HSE06 gives RuCrGdO6 (space group #9) a theoretical band gap of 2.18 eV.

HSE06 gives FeHC5O4 (space group #12) a theoretical band gap of 1.53 eV.